First-principles data

r2SCAN+rVV10 predicts that TlPbSbBr6 [No. 163] has an average Bader volume per Tl atom of 32.9 Å^3, an average Bader volume per Pb atom of 25.6 Å^3, an average Bader volume per Sb atom of 20.5 Å^3 and an average Bader volume per Br atom of 41.0 Å^3. r2SCAN+U gives CsVP2O7 [No. 14] an average Bader volume per Cs atom of 33.6 Å^3, an average Bader volume per V atom of 8.1 Å^3, an average Bader volume per P atom of 2.8 Å^3 and an average Bader volume per O atom of 15.5 Å^3. r2SCAN+rVV10 predicts that La3SbP2 [No. 71] has an average Bader volume per La atom of 23.1 Å^3, an average Bader volume per Sb atom of 41.6 Å^3 and an average Bader volume per P atom of 34.5 Å^3. r2SCAN meta-GGA predicts that TiP-type HfAs [No. 194] has an average Bader volume per Hf atom of 14.2 Å^3 and an average Bader volume per As atom of 25.3 Å^3. r2SCAN meta-GGA gives LiPSe2 [Cc] an average Bader volume per Li atom of 4.0 Å^3, an average Bader volume per P atom of 19.5 Å^3 and an average Bader volume per Se atom of 32.1 Å^3. r2SCAN meta-GGA gives CaPd2Zn2 [No. 139] an average Bader volume per Ca atom of 14.1 Å^3, an average Bader volume per Pd atom of 22.9 Å^3 and an average Bader volume per Zn atom of 16.3 Å^3. r2SCAN meta-GGA predicts that GeO2 [No. 46] has an average Bader volume per Ge atom of 7.8 Å^3 and an average Bader volume per O atom of 18.2 Å^3. r2SCAN+rVV10 predicts that CsMgAsS3 [No. 11] has an average Bader volume per Cs atom of 36.9 Å^3, an average Bader volume per As atom of 17.2 Å^3, an average Bader volume per Mg atom of 6.1 Å^3 and an average Bader volume per S atom of 33.1 Å^3. r2SCAN meta-GGA predicts that AcAmB12 [No. 123] has an average Bader volume per Ac atom of 21.4 Å^3, an average Bader volume per Am atom of 19.9 Å^3 and an average Bader volume per B atom of 8.7 Å^3. r2SCAN+U gives NiPO4 [No. 14] an average Bader volume per Ni atom of 9.6 Å^3, an average Bader volume per P atom of 2.8 Å^3 and an average Bader volume per O atom of 17.4 Å^3. r2SCAN meta-GGA gives CuZn3Ga [No. 63] an average Bader volume per Cu atom of 13.8 Å^3, an average Bader volume per Zn atom of 14.0 Å^3 and an average Bader volume per Ga atom of 15.9 Å^3. r2SCAN+rVV10 gives Ba2Zr6BCl17 [No. 87] an average Bader volume per Ba atom of 27.2 Å^3, an average Bader volume per Zr atom of 13.2 Å^3, an average Bader volume per B atom of 16.3 Å^3 and an average Bader volume per Cl atom of 29.0 Å^3. r2SCAN meta-GGA gives Ag4In2Ga [No. 156] an average Bader volume per Ag atom of 19.2 Å^3, an average Bader volume per In atom of 20.3 Å^3 and an average Bader volume per Ga atom of 16.4 Å^3. r2SCAN meta-GGA predicts that Y2FeIr3 [No. 166] has an average Bader volume per Y atom of 14.0 Å^3, an average Bader volume per Fe atom of 12.2 Å^3 and an average Bader volume per Ir atom of 21.6 Å^3. r2SCAN meta-GGA predicts that Na2H2Se [No. 15] has an average Bader volume per Na atom of 10.1 Å^3, an average Bader volume per H atom of 7.8 Å^3 and an average Bader volume per Se atom of 46.1 Å^3. r2SCAN meta-GGA gives Ca2PtSn3 [No. 69] an average Bader volume per Ca atom of 15.4 Å^3, an average Bader volume per Pt atom of 33.0 Å^3 and an average Bader volume per Sn atom of 32.7 Å^3. r2SCAN meta-GGA gives ZrCu4Si2 [No. 136] an average Bader volume per Zr atom of 14.2 Å^3, an average Bader volume per Cu atom of 12.2 Å^3 and an average Bader volume per Si atom of 15.4 Å^3. r2SCAN meta-GGA predicts that Sr6Ag5Au [No. 65] has an average Bader volume per Sr atom of 21.1 Å^3, an average Bader volume per Ag atom of 36.9 Å^3 and an average Bader volume per Au atom of 39.3 Å^3. r2SCAN meta-GGA gives VMo3P2 [Immm] an average Bader volume per V atom of 9.0 Å^3, an average Bader volume per Mo atom of 14.2 Å^3 and an average Bader volume per P atom of 15.3 Å^3. r2SCAN meta-GGA predicts that ScCuZn2 [No. 216] has an average Bader volume per Sc atom of 10.8 Å^3, an average Bader volume per Cu atom of 16.7 Å^3 and an average Bader volume per Zn atom of 16.1 Å^3. r2SCAN+rVV10 gives RbScSnCl6 [No. 149] an average Bader volume per Rb atom of 28.9 Å^3, an average Bader volume per Sc atom of 9.7 Å^3, an average Bader volume per Sn atom of 22.4 Å^3 and an average Bader volume per Cl atom of 34.9 Å^3. r2SCAN meta-GGA predicts that PdPt2Zn3 [P4/mmm] has an average Bader volume per Pd atom of 16.5 Å^3, an average Bader volume per Pt atom of 18.3 Å^3 and an average Bader volume per Zn atom of 10.4 Å^3. r2SCAN meta-GGA predicts that Nd2Rh2In [No. 127] has an average Bader volume per Nd atom of 19.7 Å^3, an average Bader volume per Rh atom of 23.8 Å^3 and an average Bader volume per In atom of 26.0 Å^3. r2SCAN+U predicts that CuCoTeO6 [Pc] has an average Bader volume per Cu atom of 7.4 Å^3, an average Bader volume per Co atom of 7.2 Å^3, an average Bader volume per Te atom of 8.6 Å^3 and an average Bader volume per O atom of 11.1 Å^3.